LDA gives CdNbPt2 (P4/mmm) a conventional cell volume of 63.64 Å³ and a number of atoms in the cell of 4.
r2SCAN+U gives K2CoPt2O6 (C2/m) a cell volume (22 atoms) of 304.7 Å³.
r2SCAN+rVV10 gives 1T-platinum diselenide a volume of the unit cell (3 atoms) of 63.48 Å³.
PET-OMat-S (machine-learned potential) predicts that Zr2NbCN2 (P-3m1) has a unit-cell volume of 72.21 Å³ and a number of formula units Z of 1.
PET-OMat-S+D3(BJ) (machine-learned potential) predicts that C10H4Cl2N4S4 (P2_1/c) has a cell volume (Z = 2) of 665.2 Å³.
GFN1-xTB (tight binding) predicts that Ge3Si (P-6m2) has a volume of the unit cell of 189.7 Å³ and a number of formula units Z of 2.
r2SCAN gives MnHfO3 (R-3) a cell volume V (hexagonal axes) of 363.1 Å³ and a number of atoms in the cell of 30.
BLYP predicts that A15 trimolybdenum silicide (Pm-3n) has a cell volume (8 atoms) of 123.1 Å³.